DFT results

Compound & Symmetry & Case & Method & Result \\
\hline
Mg2Cd3Se5 & I-4m2 & Cd on Se's site, site 2c at 0 0.5 0.25, in the growth that favours it most & r2SCAN+rVV10 with HSE06 band edges & formation energy with Fermi level at valence band top (charge +2) -0.51 eV; formation energy with Fermi level at valence band top (charge +1) 0.92 eV; formation energy with Fermi level at valence band top (charge 0) 2.46 eV; formation energy with Fermi level at valence band top (charge -1) 4.80 eV; formation energy with Fermi level at valence band top (charge -2) 7.60 eV \\
CaIn₆Pd₃ & P2₁/m, no. 11 & - & r²SCAN & volume 21.8 Å³ per atom \\